Simulation summary

ZrPt in No. 62 by DFT-r2SCAN -> resistivity times mean free path along worst axis 21.6 ×10⁻¹⁶ Ω m²
Y₈P₃S₄ in No. 12 by DFT-r2SCAN -> resistivity times mean free path along worst axis 32.4 ×10⁻¹⁶ Ω m²
La₅ZnSe₄ in No. 139 by r²SCAN+rVV10 -> resistivity times mean free path along worst axis 53.4 ×10⁻¹⁶ Ω m²
CaLaIrGe2 in C2/m by DFT-r2SCAN -> resistivity times mean free path along worst axis 64.0 ×10⁻¹⁶ Ω m²
Ca₂NiPtP₂ in No. 26 by DFT-r2SCAN -> resistivity times mean free path along worst axis 257 ×10⁻¹⁶ Ω m²
PdZn₅ in No. 65 by DFT-r2SCAN -> resistivity times mean free path along worst axis 9.32 ×10⁻¹⁶ Ω m²
Sc6PdCu5 in Cmmm by DFT-r2SCAN -> resistivity times mean free path along worst axis 14.0 ×10⁻¹⁶ Ω m²
CoGeON in No. 123 by DFT-r2SCAN -> resistivity times mean free path along worst axis 44.8 ×10⁻¹⁶ Ω m²
ZrRuB₄ in No. 65 by DFT-r2SCAN -> resistivity times mean free path along worst axis 19.1 ×10⁻¹⁶ Ω m²
Y₅AgSn₃ in No. 193 by DFT-r2SCAN -> resistivity times mean free path along worst axis 50.8 ×10⁻¹⁶ Ω m², spin polarisation of current 34 %
Sc₂IrPdGa₄ in No. 38 by DFT-r2SCAN -> resistivity times mean free path along worst axis 18.5 ×10⁻¹⁶ Ω m²
Ta₅VFe₄ in No. 123 by DFT-r2SCAN -> resistivity times mean free path along worst axis 25.7 ×10⁻¹⁶ Ω m², spin polarisation of current 32 %
MnRu3 in Imm2 by DFT-r2SCAN -> resistivity times mean free path along worst axis 15.1 ×10⁻¹⁶ Ω m²
CaScGa₂ in No. 38 by DFT-r2SCAN -> resistivity times mean free path along worst axis 101 ×10⁻¹⁶ Ω m²
Sc2NiRh in P4/mmm by DFT-r2SCAN -> resistivity times mean free path along worst axis 12.8 ×10⁻¹⁶ Ω m²
Mn3Pd12In in P4/mmm by DFT-r2SCAN -> resistivity times mean free path along worst axis 13.2 ×10⁻¹⁶ Ω m², spin polarisation of current 25 %
LaIr₂GaSi in No. 107 by DFT-r2SCAN -> resistivity times mean free path along worst axis 23.9 ×10⁻¹⁶ Ω m²
Mg₅Rh₂ in No. 166 by DFT-r2SCAN -> resistivity times mean free path along worst axis 20.6 ×10⁻¹⁶ Ω m²
Ti₃Al₅ in No. 47 by DFT-r2SCAN -> resistivity times mean free path along worst axis 17.0 ×10⁻¹⁶ Ω m²
Pd₅AgSb in No. 123 by DFT-r2SCAN -> resistivity times mean free path along worst axis 13.2 ×10⁻¹⁶ Ω m²
Ta₂Nb₂Rh in No. 139 by DFT-r2SCAN -> resistivity times mean free path along worst axis 19.9 ×10⁻¹⁶ Ω m²
Mo₂GeB in No. 194 by DFT-r2SCAN -> resistivity times mean free path along worst axis 12.4 ×10⁻¹⁶ Ω m²
Sc5PtZn4 in P4/mmm by DFT-r2SCAN -> resistivity times mean free path along worst axis 16.7 ×10⁻¹⁶ Ω m²
Nb₆Mo₅Pt in No. 71 by DFT-r2SCAN -> resistivity times mean free path along worst axis 15.4 ×10⁻¹⁶ Ω m²